Q: What does DFT-PBEsol give for gold aluminum sulfide (AuAlS2) (space group R-3m)?
A: The cell volume (hexagonal axes, 12 atoms) is 228.7 Å³.

Task: estimate the DFT-r2SCAN result for indium aluminum nitride (InAlN2) (space group Pmc21).
Answer: cell volume 102.1 Å³ and number of formula units Z 2

Task: estimate the r²SCANh result for strontium indium selenide (SrIn2Se4) (space group Fddd).
Answer: cell volume (224 atoms) 6662 Å³ and volume per atom 29.74 Å³

Task: estimate the DFT-r2SCAN result for LaCu5Si (space group P21/c).
Answer: cell volume (Z = 4) 419.4 Å³ and volume per atom 14.98 Å³

Task: estimate the DFT-r2SCAN result for barium tungstate (BaWO4) (space group Cmc21).
Answer: cell volume 345.6 Å³ and number of atoms in the cell 24

Q: What does optPBE-vdW give for Co2NiSn2 (space group R3m)?
A: The cell volume (hexagonal axes, Z = 3) is 225.8 Å³ and the volume per atom is 15.05 Å³.

Q: What does GFN1-xTB (tight binding) give for ZrSi2N4 (space group I-42d)?
A: The cell volume is 317.2 Å³ and the number of atoms in the cell is 28.

Task: estimate the rev-vdW-DF2 result for SnGeSSe (space group Pmn21).
Answer: cell volume 192.4 Å³ and number of formula units Z 2